Simulation summary

Within DFT (PBEsol), trigonal HgSnSeTe [P3m1] is found to have a cell volume V of 392.0 Å³ and a number of atoms in the cell of 12. tetragonal MnCo$_{2}$InN [P4/mmm] was studied in DFT (PBEsol), where its cell volume V equals 55.87 Å³, its number of formula units Z equals 1 and its volume per atom equals 11.17 Å³. Cu4Tl3InTe8 [C2] was studied in DFT (PBEsol), where its cell volume V (32 atoms) equals 972.7 Å³. rhombohedral TiVC$_{2}$ [R-3m] was studied in DFT (PBEsol), where its cell volume V (hexagonal axes) equals 111.1 Å³ and its number of atoms in the cell equals 12. Within r2SCAN meta-GGA, tetragonal Sr$_{2}$Cu$_{2}$GeSi [P4mm] is found to have a cell volume V of 132.4 Å³, a number of formula units Z of 1 and a volume per atom of 22.07 Å³. rhombohedral ordered In$_{0.8}$Al$_{0.2}$P$_{0.4}$As$_{0.6}$ [R3m] was studied in r2SCAN meta-GGA, where its cell volume V (hexagonal axes, 30 atoms) equals 786.4 Å³ and its volume per atom equals 26.21 Å³. Ta3Ge5As [C2] was studied in r2SCAN meta-GGA, where its cell volume V (18 atoms) equals 290.3 Å³. Within DFT (PBEsol), orthorhombic TlVO$_{3}$ [Pbcm] is found to have a cell volume V (Z = 4) of 326.2 Å³. Within r2SCAN meta-GGA, tetragonal SrAg$_{2}$SbAs [P4/nmm] is found to have a cell volume V of 243.1 Å³ and a number of atoms in the cell of 10. orthorhombic LuCoAl$_{2}$ [Cmcm] was studied in DFT (PBEsol), where its cell volume V equals 262.4 Å³ and its number of atoms in the cell equals 16. rhombohedral ZnLaAg$_{2}$ [R-3m] was studied in DFT-LDA, where its cell volume V (hexagonal axes, Z = 3) equals 252.5 Å³ and its volume per atom equals 21.04 Å³. BaSnF6 [Fm-3m] was studied in r2SCAN meta-GGA, where its cell volume V (32 atoms) equals 757.4 Å³ and its volume per atom equals 23.67 Å³. Within r2SCAN meta-GGA, tetragonal Ga$_{2}$AlAs$_{3}$ [I-4m2] is found to have a cell volume V (Z = 2) of 273.5 Å³ and a volume per atom of 22.79 Å³. Hg3SSe2 [Cc] was studied in MACE-MPA-0 (machine-learned potential), where its cell volume V equals 712.9 Å³ and its number of formula units Z equals 4. tetragonal Be$_{4}$CdTe$_{5}$ [I-4m2] was studied in r2SCAN meta-GGA, where its cell volume V equals 497.7 Å³ and its number of atoms in the cell equals 20. Within PET-OMat-S (machine-learned potential), orthorhombic Ti$_{2}$Pt$_{3}$Ni$_{3}$ [Pmmm] is found to have a cell volume V of 108.6 Å³, a number of atoms in the cell of 8 and a volume per atom of 13.58 Å³.